Calculated properties

We ran PBEsol + spin-orbit coupling on PdTeI (P42/mmc) and found that its root mean square Fermi speed is 0.69 ×10⁶ m/s, its coupling weighted logarithmic mean phonon energy is 8.3 meV, its coupling weighted root mean square phonon energy is 11 meV, its lambda times mean square phonon energy is 55 meV², its phonon energy below which half of lambda lies is 8.5 meV and its highest phonon energy is 26 meV.